Computed values

Formula  Space group  Case  Functional  Remark  Energy relative to the parallel start [meV per Fe atom]
tetragonal FeRhPd2  P4/mmm  up-up-down spin configuration  LDA (VWN)  doubtful  28.24